Within PET-OMAD-S (machine-learned potential), Al₃Pb (Pm3̄m, #221) is found to have a unit cell volume (Z = 1) of 81.78 Å³.
Within SevenNet-l3i5 (machine-learned potential), zinc-blende AlP (F-43m) is found to have a unit cell volume of 166.4 Å³ and a number of atoms in the cell of 8.
Within MACE-MPA-0 (machine-learned potential), α-quartz SiO₂ (P3₁21, #152) is found to have a unit cell volume (9 atoms) of 120.3 Å³.
Within PBE+D3(BJ), Bi₄SSe₃Te₂ (C2/m, #12) is found to have a unit cell volume (20 atoms) of 588.9 Å³.